Simulation summary

With DFT-r2SCAN, we obtain for NpNbO6 (R-3, No. 148) a theoretical band gap of 1.19 eV.
Calculations on TaNi2Si2 (I4/mmm, No. 139) with PET-OMAD-S (machine-learned potential) (remark: without LO-TO splitting) yield a highest zone-center phonon of 560 cm-1.
Calculations on SrMn3(PO4)3 (Imma, No. 74) with r2SCAN+U yield a mean phonon frequency (Sr) of 117 cm-1, a mean phonon frequency (Mn) of 221 cm-1, a mean phonon frequency (P) of 631 cm-1 and a mean phonon frequency (O) of 499 cm-1.
With DFT-r2SCAN, we obtain for Ca5MnP4 (Cm, No. 8) an electron effective mass of 0.61 m_e.
Calculations on Mo(100) deposited on NdS(100) with r2SCAN+rVV10 yield a work of separation of 2.17 J/m², a shortest distance across of 2.47 Å and a contact potential of 1.60 eV.
With DFT-r2SCAN, we obtain for BaCu5AgP2 (P4/mmm, No. 123) a states at the Fermi level per eV per atom of its element (Ba 5d) of 0.19, a states at the Fermi level per eV per atom of its element (Cu 3d) of 0.076, a states at the Fermi level per eV per atom of its element (Ag 4d) of 0.020 and a states at the Fermi level per eV per atom of its element (P 3p) of 0.25.
With r2SCAN+rVV10, we obtain for RbTl2UBr8 (P2/m, No. 10) a mean Bader basin volume (Rb) of 30.3 Å³, a mean Bader basin volume (Tl) of 33.5 Å³, a mean Bader basin volume (U) of 18.7 Å³ and a mean Bader basin volume (Br) of 39.7 Å³.
Calculations on TlAuPuSe3 (Cmcm, No. 63) with r2SCAN+rVV10 yield a site moments (Au) of -0.08 μB and a site moments (Pu) of 4.31 μB.